compound, symmetry, case, method, remark, result
C20H20S4Sn, I-4, -, r2SCAN+rVV10, -, distance to the next valence band 0.08 eV
Ca3Ta2O8, C2/c, -, DFT-r2SCAN, -, mean on site force constant (Ca) 146 N/m; mean on site force constant (Ta) 555 N/m; mean on site force constant (O) 217 N/m
Fe2Co3Zn, "Cmmm, #65", -, DFT-r2SCAN, -, mean Bader basin volume (Fe) 10.9 Å³; mean Bader basin volume (Co) 12.0 Å³; mean Bader basin volume (Zn) 11.4 Å³
CaMg3Mo4O16, C2, -, HSE06+BSE, -, binding energy of the lowest direct exciton 0.968 eV; energy of the lowest bright exciton 3.152 eV; refractive index at 589 nm with excitons 2.370
Pm-3m MgPd(111) on Pmn21 Cu2CdSiSe4(010), -, -, r2SCAN+rVV10 with HSE06 band edges, this method failed a lab check: a barrier's change between two metals on one substrate, electron barrier 0.544 eV; hole barrier 1.03 eV
Li3Ti3VPt4In4, "R3m, #160", -, r2SCAN+rVV10, -, largest atomic moment 1.62 μB; magnetisation 0.00 T; lead of parallel spins over the best other order -36 meV per magnetic atom
Hf2TiN, "Immm, #71", -, PBEsol+DMFT at 600 K with a fixed double counting, -, "magnetic ions' share of the states at the poorer edge of the gap by DMFT, taken as 0 if there is no gap or a wide band sets it 0.00 %"
NiSO4, P21/m, at 300 K, r2SCAN+U+rVV10, -, median free path (heat carriers) 21 nm; median speed (heat carriers) 2.8 km/s; median lifetime (heat carriers) 6.7 ps
GeS, Cmcm, -, rVV10, -, lowest optical phonon at the zone centre (negative if imaginary) 46.46 cm⁻¹
Ca2BiCrO6, "Cmc21, #36", -, r2SCAN+U, -, elastic constant (C44) 37.9 GPa; elastic constant (C55) 30.5 GPa; elastic constant (C66) 17.1 GPa
LaYNiCu, "Amm2, #38", -, DFT (LDA), doubtful, mean Fermi velocity 3.100 10⁵ m/s
In4Cd3, R-3m, at 4.5 GPa, DFT (LDA), doubtful, density of states within about 0.2 eV of the Fermi level 0.377 states/eV per atom
NiAsTe, "P21/c, #14", -, DFT-r2SCAN, -, quadrupole coupling size (As) 131 MHz; highest NQR line (As) 66.0 MHz; field gradient Vzz (Te) -15.5 ×10²¹ V/m²; field gradient's asymmetry (Te) 0.86
(2 1 3)-oriented TaIr2Zn surface, "I4/mmm, #139", -, DFT-r2SCAN, -, work function 4.74 eV
Na5Co2O5, "C2/c, #15", -, r2SCAN+U, -, energy of formation -1.46 eV/atom
Si2N2O, "Cmc21, #36", complex formed by a fluorine atom occupying an oxygen lattice site and an oxygen antisite on the nitrogen site, DFT-HSE06, -, metastable transition level above valence band (-1/-2) 4.87 eV; metastable transition level below conduction band (-1/-2) 1.74 eV
CaPd7Ge2, "I4/mmm, #139", -, DFT-r2SCAN, "metallic, and in good metals electrons carry most of the heat", bulk over shear modulus 3.32; longitudinal sound speed 4.48 km/s; transverse sound speed 2.08 km/s; mean sound speed 2.34 km/s; Debye temperature 273 K; minimum lattice thermal conductivity 0.74 W/(m K)
Cu2In2O5, "Pna21, #33", -, r2SCAN and HSE06, -, largest longitudinal e 0.05 C/m²; largest longitudinal d 0.2 pC/N; largest shear d 0.4 pC/N; size of hydrostatic d 0.4 pC/N; largest longitudinal g 1.7 mV m/N; largest thickness coupling k2 0.0 %
ScF3(110)/CuGaS2(101), -, -, r2SCAN+rVV10 with HSE06 band edges, -, valence offset (film less substrate) -5.40 eV; conduction offset (film less substrate) 1.21 eV
Fe2GeSi, P21, -, DFT-r2SCAN, -, theoretical band gap 0.00 eV
Ir6Sn5B2, "P-62m, #189", -, DFT-r2SCAN, -, shear modulus 71.0 GPa; Young's modulus 190 GPa; Poisson ratio 0.34; density 13.7 g/cm³; hydrostatic bulk modulus 192 GPa; universal anisotropy index 1.6
TiTaFeIr, "F-43m, #216", -, DFT-r2SCAN, -, unscreened plasma energy of free electrons 3.96 eV; lowest plasmon 17.03 eV; sunlight absorbed by an opaque piece 42 %; daylight through a 10 nm film 21 %; mean interband ε2 from 800 to 2500 nm 38
6H-Ba4Ta2O9, "P63/m, #176", at 12 GPa, DFT-r2SCAN, -, hole mass (harmonic mean over directions) 2.082 m_e
CsSn2F5, "I4/mmm, #139", -, HISS, -, theoretical band gap 4.40 eV